DFT results

TiMo₃ [Immm, orthorhombic]
functional: BEEF-vdW
conventional cell volume (8 atoms): 126.7 Å³

In₇P₂As₅ [R3m, rhombohedral]
functional: HISS
volume of the unit cell (hexagonal axes, Z = 3): 1137 Å³

YCo₂Si₂ [I4/mmm, tetragonal]
functional: PET-OMAD-S (machine-learned potential)
conventional cell volume (Z = 2): 141.9 Å³
volume per atom: 14.19 Å³

Y2Hf2N3 [R-3m]
functional: PBEsol
volume of the unit cell (hexagonal axes, 21 atoms): 307.9 Å³
volume per atom: 14.66 Å³

Ta₂Ru₃ [I4/mmm, tetragonal]
functional: MACE-MPA-0 (machine-learned potential)
cell volume: 158.0 Å³
number of atoms in the cell: 10

IrCo₂NiGe₂ [P4̄m2, tetragonal]
functional: SevenNet-l3i5 (machine-learned potential)
unit-cell volume (6 atoms): 79.27 Å³

Pd4Sn [Cmmm]
functional: TM
volume of the unit cell: 171.7 Å³
number of atoms in the cell: 10

TlH₂F [P4/mmm, tetragonal]
functional: SevenNet-0 (machine-learned potential)
unit cell volume: 68.85 Å³
number of formula units Z: 1

SrCaSi [P4/nmm, tetragonal]
functional: PBEsol
volume of the unit cell: 181.2 Å³
number of formula units Z: 2

SnZrI₅Cl [P1, triclinic]
functional: HSE06
unit cell volume (8 atoms): 328.6 Å³
volume per atom: 41.08 Å³

ZrVS₄ [P6̄m2, hexagonal]
functional: vdW-DF
unit cell volume (Z = 1): 131.9 Å³

BaCaSn₂O₆ [Fm3̄m, cubic]
functional: PBEsol
unit cell volume: 544.1 Å³
number of atoms in the cell: 40

MgZnSn [P63/mmc]
functional: optB88-vdW
unit cell volume: 126.7 Å³
number of formula units Z: 2

Hf₅NbRu₆ [Immm, orthorhombic]
functional: PBEsol
volume of the unit cell: 391.8 Å³
number of atoms in the cell: 24

Na2SnSeTe [P21/m]
functional: r2SCAN
volume of the unit cell: 325.0 Å³
number of atoms in the cell: 10

Y₃RhAlIn₂Ge₂ [Ama2, orthorhombic]
functional: r2SCAN
unit cell volume: 760.7 Å³
number of atoms in the cell: 36

BaOsF6 [R-3m]
functional: r2SCAN+D3(BJ)-ATM
unit cell volume (hexagonal axes, Z = 3): 351.6 Å³
volume per atom: 14.65 Å³

AlGaPSb [Pm, monoclinic]
functional: vdW-DF-C09
unit-cell volume: 197.9 Å³
number of atoms in the cell: 8

PdRe₂O₈ [Aea2, orthorhombic]
functional: vdW-DF3-opt2
cell volume V: 680.2 Å³
number of atoms in the cell: 44

Cu₂CdSiSeSTe₂ [P1, triclinic]
functional: r2SCAN
cell volume V: 193.1 Å³
number of atoms in the cell: 8

Nb₅Ru₆Ge [Immm, orthorhombic]
functional: r2SCAN
unit cell volume (Z = 2): 368.6 Å³

Zr₃AlN [Cmcm, orthorhombic]
functional: r2SCAN
unit cell volume: 349.9 Å³
number of formula units Z: 4

GeSn₂ [P3̄m1, trigonal]
functional: r2SCAN
unit-cell volume: 372.9 Å³
number of atoms in the cell: 12
volume per atom: 31.08 Å³

Pb₂TiSnO₆ [I4/m, tetragonal]
functional: PBE
unit-cell volume: 268.8 Å³
number of atoms in the cell: 20
volume per atom: 13.44 Å³

BiP7 [P213]
functional: r2SCAN
volume of the conventional unit cell: 934.7 Å³
number of formula units Z: 4

CaMgAuAl [C2/m]
functional: r2SCAN
volume of the conventional unit cell: 352.6 Å³
number of atoms in the cell: 16

Ga₃As₂Bi [I4̄m2, tetragonal]
functional: LDA
cell volume V: 297.8 Å³
number of atoms in the cell: 12

Sc₃ZrCo₃Pd₄Sn₄ [R3m, rhombohedral]
functional: r2SCAN
cell volume (hexagonal axes, 45 atoms): 782.1 Å³

LaReN₃ [R3̄c, rhombohedral]
functional: r2SCAN
cell volume V (hexagonal axes, 30 atoms): 367.2 Å³

PbMg₂CdZn₂Se₆ [Cm, monoclinic]
functional: PBEsol
cell volume V: 618.2 Å³
number of atoms in the cell: 24

TaNb₂N₃ [P6̄m2, hexagonal]
functional: r2SCAN
volume of the unit cell: 65.01 Å³
number of formula units Z: 1

Hf2NbSi2Ge [Cmmm]
functional: HSE06
cell volume: 206.5 Å³
number of formula units Z: 2